First-principles data

formula  space group  system  theory  remark  result
Ir2 La1 Zr2  I4/mmm, no. 139  pressurized to 2 GPa  GGA-PBEsol  -  lowest ω_opt(Γ) (< 0 if imaginary) 78.93 cm-1
CdZnSe2  Cm  Se vacancy, site 2a at 0.93 0 0.32  r²SCAN+rVV10 with HSE06 band edges  further charges may be stable  zero-phonon line for electron capture in charge state +1 1.12 eV; relaxation energy for electron capture in charge state +1 1.06 eV; mean phonon energy ħω for electron capture at q = +1 8 meV; lower bound on the HR factor for electron capture at charge +1 131.6; classical electron capture barrier for charge state +1 0.00 eV
C₁₈H₁₀Br₂N₂O₄  P2₁/c, no. 14  -  r²SCAN+rVV10  -  electron occupation of the 2p subshell per carbon atom 2.6; occupied C 2p band center relative to the valence band maximum -5.41 eV; electron occupation of the 1s subshell per hydrogen atom 0.6; occupied H 1s band center relative to the valence band maximum -6.30 eV; electron occupation of the 2p subshell per oxygen atom 4.6; occupied O 2p band center relative to the valence band maximum -4.38 eV
Co3 O5 Sr2  Immm, no. 71  -  GGA-PBEsol  -  magnetic moment per atom 0.7 μB/atom
Ca2 O3 V1  P3̄m1, no. 164  -  HSE  -  largest atom-resolved magnetic moment 2.23 μB; spontaneous magnetization 0.00 T; FM stabilisation energy against the most favourable competing order -101 meV per magnetic atom
Ho6Co2Ga  Immm  -  r²SCAN  -  elastic stiffness constant C44 36.5 GPa; elastic stiffness constant C55 33.1 GPa; elastic stiffness constant C66 29.5 GPa
Br1 Cl4 I3 K8  R3̄m, no. 166  -  r²SCAN+rVV10  -  average Bader volume of K 22.1 Å^3; average Bader volume of I 57.9 Å^3; average Bader volume of Br 49.1 Å^3; average Bader volume of Cl 41.2 Å^3
Al5 In1  P4/mmm, no. 123  -  PET-OMAD-S (machine-learned potential)  -  shear modulus (VRH average) 10.11 GPa; VRH-averaged elastic modulus E 28.86 GPa; C11 108.3 GPa; C12 46.61 GPa; C13 52.99 GPa; C33 80.98 GPa
Cs2 Ga1 I4 Na1  P2/m, no. 10  -  r²SCAN  -  me* 0.56 m_e
As1 Be1 P1 Si1  Cc, no. 9  valence-band holes  HSE06 with spin–orbit coupling  -  (S²σ/τ)_max at T = 300 K 12 ×10¹⁰ W/(m K² s); (S²σ/τ)_max at T = 600 K 40 ×10¹⁰ W/(m K² s); (S²σ/τ)_max at T = 900 K 75 ×10¹⁰ W/(m K² s)
Ag1 Al1 La4 Zn2  C2/m, no. 12  chemically ordered, R3̄m  HSE  -  theoretical energy gap 0.0 eV
Ca2 Cu4 Ga3 Ni1  P4̄m2, no. 115  -  r²SCAN  -  Re(ε) at 633 nm -14; ε″(633 nm) 13
C2 Hf3 N1  Immm, no. 71  spin-orbit: if heavy  Ziman's formula (on r²SCAN's electron-phonon coupling, with PBEsol's spin-orbit correction)  -  temperature coefficient of the phonon-limited resistivity at 300 K (r2SCAN, with any spin-orbit correction) 0.478 % per K
Ge3 Se2 Te1  P3m1, no. 156  tellurium-on-germanium antisite defect, 1b site (1/3, 2/3, 0.32)  r²SCAN+rVV10 with HSE06 band edges  further charges may be stable  zero-phonon line for electron capture in charge state +2 0.37 eV; relaxation energy for electron capture in charge state +2 0.23 eV; mean phonon energy ħω for electron capture at q = +2 11 meV; lower bound on the HR factor for electron capture at charge +2 20.9; classical electron capture barrier for charge state +2 0.02 eV
Be2Ge2AsP3  C2  at 300 K  r²SCAN  -  ω at 50% κph accumulation (100 nm grains) 97 cm-1; ω at 90% κph accumulation (100 nm grains) 228 cm-1
Cr1 Fe4 Pd1  F4̄3m, no. 216  -  GGA-PBEsol  doubtful  V/N 12 Å³ per atom